formula  space group  theory  remark  result
InGa2Al3P6  P31m  r2SCAN+D3(BJ)  -  cell volume V (Z = 1) 251.4 Å³
zinc-blende CdSe  F-43m  OFR2  -  cell volume V (8 atoms) 225.6 Å³
LaSnN  P4/nmm  MACE-MPA-0 (machine-learned potential)  -  cell volume V (6 atoms) 171.3 Å³
LaYO2Te  I4mm  SevenNet-0 (machine-learned potential)  -  cell volume V (Z = 2) 211.2 Å³
Mn5Fe4O12  P-1  r2SCAN+U  -  cell volume V 468.3 Å³; number of formula units Z 2; volume per atom 11.15 Å³
HfZr3Pd2  P4mm  TM  -  cell volume V 117.3 Å³; number of formula units Z 1
Li3TlCd6In2Te4Se8  P-4  r2SCAN+rVV10  -  cell volume V (Z = 1) 704.2 Å³; volume per atom 29.34 Å³
C2MgN2Se2  P21/c  r2SCAN+D3(BJ)  -  cell volume V (14 atoms) 270.7 Å³; volume per atom 19.33 Å³
MgTl2As2  R-3m  r²SCAN  -  cell volume V (hexagonal axes, 15 atoms) 397.9 Å³
Zn2AsI  P3m1  GGA-PBEsol  -  cell volume V 92.77 Å³; number of atoms in the cell 4
KAlSeTe  I212121  HSE  -  cell volume V 528.1 Å³; number of formula units Z 4
VSe2  P-3m1  PBE+D3(BJ)  not the ground state  cell volume V 56.41 Å³; number of formula units Z 1